crystal  symmetry  case  method  net moment [μB per atom]
Cr3FeS4 (chromium iron sulfide)  I-42m  in the Cu3FeS4 lattice  DFT-r2SCAN  1.66